| Crystal | Symmetry | Theory | Result |
|---|---|---|---|
| Sn$_7$WO$_{16}$ | R$\bar{3}$ | r²SCANh | volume of the unit cell (hexagonal axes) 785.5 Å³; number of atoms in the cell 72 |
| CrNF | Cmmm | DFT (PBEsol) | cell volume V (12 atoms) 123.3 Å³ |
| Cd4 S1 Se1 Te2 | P-42m | r2SCAN meta-GGA | cell volume V 248.1 Å³; number of formula units Z 1 |
| Ti$_5$AlMo$_3$Ni$_3$ | Cmm2 | r2SCAN meta-GGA | unit cell volume (Z = 2) 345.7 Å³; volume per atom 14.40 Å³ |
| Mg$_2$RuGa$_3$ | R$\bar{3}$m | r2SCAN meta-GGA | unit cell volume (hexagonal axes) 294.9 Å³; number of atoms in the cell 18 |
| PbSi5N8 | Pm | PET-OMat-S (machine-learned potential) | unit cell volume 162.6 Å³; number of atoms in the cell 14; volume per atom 11.61 Å³ |
| Bi$_2$Sb$_2$Se$_3$TeS$_2$ | Pm | PBE+D3(BJ) | unit cell volume 272.7 Å³; number of atoms in the cell 10; volume per atom 27.27 Å³ |
| disilver dichromate (Ag$_2$Cr$_2$O$_7$) | C2/m | r²SCAN+rVV10 | conventional cell volume 308.2 Å³; number of atoms in the cell 22 |
| Rb$_2$K$_2$BeAs$_2$ | R$\bar{3}$m | DFT (PBEsol) | unit cell volume (hexagonal axes, 21 atoms) 745.6 Å³ |
| Pt$_{27}$Cu$_5$ | I4/mmm | r2SCAN meta-GGA | volume of the conventional unit cell (64 atoms) 944.6 Å³; volume per atom 14.76 Å³ |
| W$_2$AlSi$_3$ | P3$_1$12 | r²SCAN+rVV10 | volume of the conventional unit cell (18 atoms) 245.9 Å³; volume per atom 13.66 Å³ |
| Li$_3$NiO$_2$ | P4$_2$/mnm | r2SCAN meta-GGA | conventional cell volume (Z = 2) 128.2 Å³ |
| LaAuO$_3$ | Ama2 | MACE-MPA-0 (machine-learned potential) | conventional cell volume 311.1 Å³; number of atoms in the cell 20 |
| KLaNb$_2$O$_6$ | I$\bar{4}$2m | vdW-DF-C09 | unit-cell volume (20 atoms) 257.9 Å³; volume per atom 12.89 Å³ |
| LiBiO2 | R-3m | revPBE+D3(BJ) | conventional cell volume (hexagonal axes) 156.6 Å³; number of formula units Z 3 |
| Sr2CuGa | R3m | r2SCAN meta-GGA | volume of the unit cell (hexagonal axes) 403.4 Å³; number of atoms in the cell 12 |
| lead zinc tungstate (Pb$_2$ZnWO$_6$) | R3 | r2SCAN meta-GGA | cell volume (hexagonal axes) 390.6 Å³; number of formula units Z 3; volume per atom 13.02 Å³ |
| Ag$_2$CuRu | P4mm | r2SCAN meta-GGA | volume of the conventional unit cell (4 atoms) 59.29 Å³ |
| Y$_2$SnN | P6$_3$/mmc | PET-MAD-S 1.6 (machine-learned potential) | cell volume 166.0 Å³; number of atoms in the cell 8 |
| GaAlAs2 | Cm | DFT (PBEsol) | conventional cell volume 547.7 Å³; number of formula units Z 6 |
| Sc2C3N6 | R-3c | DFT (PBEsol) | volume of the unit cell (hexagonal axes) 885.2 Å³; number of atoms in the cell 66; volume per atom 13.41 Å³ |
| Cd$_8$SSe$_7$ | Pm | DFT (PBEsol) | unit cell volume 444.7 Å³; number of atoms in the cell 16; volume per atom 27.79 Å³ |
| Ga$_3$AlP$_4$ | I$\bar{4}$2m | r2SCAN meta-GGA | volume of the unit cell 325.3 Å³; number of formula units Z 2 |
| dhcp aluminium | - | MACE-MPA-0 (machine-learned potential) | unit cell volume 65.85 Å³; number of atoms in the cell 4 |